Calculated properties

According to r²SCAN+rVV10, the V<sub>Pb</sub>[0] defect in Ba1 Pb3 S4 (Pm-3m) (Pb-rich) has a defect formation energy of 2.59 eV.
According to TM, a neutral Hf vacancy in HfZrZn2 (P4/mmm) (32-atom cell, from the pure elements) (remark: doubtful: it includes the strain energy of another functional's geometry) has a defect formation energy of 2.71 eV.
According to r²SCAN+rVV10, the V<sub>Zr</sub>[0] defect in beta-ZrNCl (Zr-rich) has a defect formation energy of 10.76 eV.
At the SevenNet-0+D3(BJ) (machine-learned potential) level, the V<sub>B</sub>[0] defect (site 1 of 2) in B1 Ga2 P3 (P3m1) (48-atom cell, from the pure elements) shows a defect formation energy of 0.76 eV.
According to r²SCAN, the V<sub>Al</sub>[0] defect (site 5 of 7) in Al7 As4 P3 (R3m) (42-atom cell, from the pure elements) has a defect formation energy of 4.61 eV.
At the r²SCAN+rVV10 level, the Cl<sub>Pb</sub>[0] defect in Cl2 La2 Pb1 (P-3m1) (30-atom cell, from the pure elements) shows a defect formation energy of -1.03 eV.
At the MACE-MPA-0 (machine-learned potential) level, the V<sub>Ta</sub>[0] defect in Li2 O3 Ta1 (C2/m) (36-atom cell, from the pure elements) shows a defect formation energy of -2.93 eV.
At the HSE level, a neutral Cd vacancy (site 1 of 2) in Cd4Hg2SSe5 (R3) (24-atom cell, from the pure elements) (remark: doubtful: it includes the strain energy of another functional's geometry) shows a defect formation energy of 4.38 eV.